Calculated properties

Formula & Space group & Theory & Result \\
\hline
ordered CsTe$_{0.5}$Se$_{1.5}$ & P2$_1$/c, no. 14 & HSE06 & computed least direct gap 2.45 eV \\
La2BiTe & R-3m & r²SCAN+rVV10 & resistivity times mean free path along worst axis 25.1 ×10⁻¹⁶ Ω m² \\